Calculated properties

formula, space group, system, functional, "phonon thermal conductivity κ_ph in the direction where it is highest, from the Boltzmann equation with r2SCAN at 300 K [W/m·K]", minimum over directions of the r2SCAN lattice thermal conductivity (LTC) at 300 K [W/m·K], r2SCAN anisotropy ratio (max/min) of the lattice thermal conductivity κ_L at 300 K, "isotope-pure κ_ph at T = 300 K, averaged over directions (BTE, r2SCAN) [W/m·K]", mean relative phonon linewidth at 300 K (r2SCAN) [%], "relative coherence contribution to the lattice thermal conductivity at 300 K (BTE, r2SCAN) [%]"
KCu2VS4, Ama2, temperature: 300, DFT (r2SCAN), 0.71, 0.26, 2.7, 0.44, 7.2, 31